DFT results

* In₂CaAs₂ (space group R3̄m), (101̄1) facet, In-terminated, with As beneath, from the bulk band edges: DFT-HSE06 surface electron affinity χ 3.2 eV
* Ga₂MgGeN₄ (space group I4̄2m), (100) facet, 11.4-Å-thick slab: DFT-r2SCAN surface electron affinity χ 5.7 eV